Calculated properties

WC predicts that iron digermanide (space group P4/mmm) (antiferromagnetic order between adjacent (001) planes) (remark: doubtful: it includes the strain energy of another functional's geometry) has an energy relative to the ferromagnetic start of -0.87 meV per Fe atom.